Crystal & Symmetry & Functional & Kurtz–Perry effective second-harmonic generation coefficient dKP [pm/V] & max. d_SHG (all polarizations parallel) [pm/V] & Miller's delta [pm/V] \\
\hline
Ga4GeS7 & Pc, No. 7 & DFT (r2SCAN) & 4.89 & 7.21 & 0.055 \\
NaNbS6 & Cc, No. 9 & DFT (r2SCAN) & 7.00 & 11.1 & 0.060 \\
AgAlO2 & Pna21 & DFT (r2SCAN) & 5.46 & 13.1 & 0.235 \\
LaVN3 & P1, No. 1 & DFT (r2SCAN) & 71.6 & 148 & 0.087 \\